Within r²SCAN, PbZr(BO3)2 [R-3] is found to have a conventional cell volume (hexagonal axes, Z = 3) of 372.3 Å³.